Computed values

| Compound | Symmetry | Theory | Remark | Result |
|---|---|---|---|---|
| CHF | Amm2, No. 38 | r²SCAN+D4 | - | cell volume V (12 atoms) 98.28 Å³; volume per atom 8.190 Å³ |
| NiPtCo$_2$Fe$_2$ | P4mm, No. 99 | DFT (PBE) | - | cell volume V 72.73 Å³; number of formula units Z 1; volume per atom 12.12 Å³ |
| PbSi2 | P3m1 | PET-OMat-S (machine-learned potential) | - | volume of the unit cell 314.2 Å³; number of formula units Z 4 |
| B2 AuY | Pm-3m, No. 221 | HSEsol | - | unit cell volume (2 atoms) 45.02 Å³ |
| Al$_3$CuSc$_3$Si$_2$ | P-62m, No. 189 | DFT (PBEsol) | - | conventional cell volume 147.9 Å³; number of formula units Z 1; volume per atom 16.44 Å³ |
| SnCu$_2$S$_3$ | Cmc2$_1$, No. 36 | PET-MAD-S 1.6 (machine-learned potential) | - | cell volume (24 atoms) 480.2 Å³ |
| NbTe$_4$ | P4/mcc, No. 124 | PET-OMAD-S (machine-learned potential) | - | volume of the conventional unit cell (10 atoms) 287.1 Å³ |
| scheelite-type HfSiO4 | I41/a | MACE-MPA-0+D3(BJ) (machine-learned potential) | - | cell volume (24 atoms) 234.3 Å³ |
| GaAl$_4$P$_3$Se$_3$ | Pmm2, No. 25 | r2SCAN meta-GGA | - | unit cell volume 247.2 Å³; number of formula units Z 1 |
| Ba3Sr8Ca | P-31m | r2SCAN meta-GGA | - | unit cell volume (12 atoms) 695.8 Å³; volume per atom 57.98 Å³ |
| Al$_8$PAs$_7$ | Cm, No. 8 | GFN1-xTB (tight binding) | - | unit cell volume (32 atoms) 691.8 Å³ |
| BaSrPd2Ga2 | P-3m1 | DFT-LDA | doubtful: it relaxed to a cell whose proportions differ from the given one's by over 8% | volume of the conventional unit cell (6 atoms) 142.8 Å³; volume per atom 23.80 Å³ |
| TaNbNi | Cmmm | r2SCAN meta-GGA | - | volume of the unit cell 184.6 Å³; number of formula units Z 4 |
| CsKNb2O6 | Amm2 | DFT (PBEsol) | - | unit cell volume 275.7 Å³; number of formula units Z 2 |
| SeOBrCl$_3$ | P1, No. 1 | optB86b-vdW | - | unit cell volume 159.8 Å³; number of formula units Z 1 |
| Ta$_3$MnB$_4$ | Pmm2, No. 25 | r2SCAN meta-GGA | - | cell volume V 85.71 Å³; number of atoms in the cell 8 |